First-principles data

formula  symmetry  case  functional  result
RhAsSe  P213  electrons  HSE06 + SOC  S (600 K, doping 1e+18 cm⁻³) -744 uV/K; S (600 K, doping 1e+19 cm⁻³) -546 uV/K; S (600 K, doping 1e+20 cm⁻³) -352 uV/K; S (600 K, doping 1e+21 cm⁻³) -177 uV/K
Mg2HgS3  Fdd2, orthorhombic  conduction electrons  r²SCAN + SOC  S (600 K, doping 1e+18 cm⁻³) -417 uV/K; S (600 K, doping 1e+19 cm⁻³) -226 uV/K; S (600 K, doping 1e+20 cm⁻³) -80 uV/K